Compound & Symmetry & Functional & Conventional cell volume [Å³] & Number of atoms in the cell \\
\hline
tungstenite (WS$_{2}$) & No. 194 & rev-vdW-DF2 & 107.9 & 6 \\